{"compound": "ScYB12", "space_group": "#123", "method": "r2SCAN", "electrons per atom (filled shells, Y 4d)": 1.6, "band centre from the Fermi level (filled shells, Y 4d) [eV]": -4.75, "electrons per atom (filled shells, Sc 3d)": 1.5, "band centre from the Fermi level (filled shells, Sc 3d) [eV]": -2.77, "electrons per atom (filled shells, B 2p)": 2.5, "band centre from the Fermi level (filled shells, B 2p) [eV]": -6.13}
{"compound": "Ni2CoVSi5", "space_group": "#44", "method": "r2SCAN+rVV10", "density of states within about 0.2 eV of the Fermi level [states/eV per atom]": 0.315}
{"compound": "Cu2RhCoSc4", "space_group": "#166", "method": "r2SCAN with spin–orbit coupling", "magnetic anisotropy constant [MJ/m³]": -0.083, "magnetic anisotropy energy [meV per magnetic atom]": -0.069}
{"compound": "iridium trifluoride", "space_group": "#227", "system": "at a temperature of 300 K", "method": "r2SCAN", "cubic forces at classical thermal displacements percent of harmonic": 17, "four phonon percent of heat carrying phonons scattering": 25, "tunnelling percent of conductivity": 15}
{"compound": "SnPd5Si (101) surface", "space_group": "#123", "system": "terminated by half a layer of Pd over Pd and Pd", "method": "r2SCAN", "surface energy [J/m²]": 1.54}
{"compound": "Ti2Zr3Ge3", "space_group": "#193", "method": "r2SCAN", "quadrupole coupling size (Ti) [MHz]": 6.57, "highest NQR line (Ti) [MHz]": 1.41, "field gradient Vzz (Ge) [×10²¹ V/m²]": 7.30, "field gradient's asymmetry (Ge)": 0.02, "quadrupole coupling size (Ge) [MHz]": 34.6, "highest NQR line (Ge) [MHz]": 5.77}
{"compound": "CH3GeNO", "space_group": "#62", "method": "HSE06+BSE", "binding energy of the lowest direct exciton [eV]": 2.512, "energy of the lowest bright exciton [eV]": 4.532, "refractive index at 589 nm with excitons": 1.698}
{"compound": "cubic double perovskite strontium aluminum niobate", "method": "PBEsol", "remark": "doubtful: two programs disagree under PBEsol", "lowest optical phonon at the zone centre (negative if imaginary) [cm⁻¹]": -47.85}